Ti2CoAg (P4/mmm) by r2SCAN -> bare plasma frequency ω_pl 4.13 eV, square root of the mean-square Fermi velocity 3.53 ×10⁵ m/s, resistivity–mean free path product (ρλ) 11.0 ×10⁻¹⁶ Ω m², minimum plasma frequency 3.75 eV, largest intraband plasma frequency 4.31 eV, best-axis ρλ 9.85 ×10⁻¹⁶ Ω m²
La5Bi4Se (Immm) by r2SCAN+rVV10 -> bare plasma frequency ω_pl 2.53 eV, square root of the mean-square Fermi velocity 5.31 ×10⁵ m/s, resistivity–mean free path product (ρλ) 42.3 ×10⁻¹⁶ Ω m², minimum plasma frequency 2.23 eV, largest intraband plasma frequency 2.69 eV, best-axis ρλ 37.9 ×10⁻¹⁶ Ω m²
LaPtGe (Imm2) by r2SCAN -> bare plasma frequency ω_pl 2.84 eV, square root of the mean-square Fermi velocity 4.29 ×10⁵ m/s, resistivity–mean free path product (ρλ) 30.3 ×10⁻¹⁶ Ω m², minimum plasma frequency 2.36 eV, largest intraband plasma frequency 3.11 eV, best-axis ρλ 26.6 ×10⁻¹⁶ Ω m²
V3W2Ru (P4/mmm) by r2SCAN -> bare plasma frequency ω_pl 5.85 eV, square root of the mean-square Fermi velocity 6.09 ×10⁵ m/s, resistivity–mean free path product (ρλ) 9.37 ×10⁻¹⁶ Ω m², minimum plasma frequency 5.48 eV, largest intraband plasma frequency 6.03 eV, best-axis ρλ 8.99 ×10⁻¹⁶ Ω m²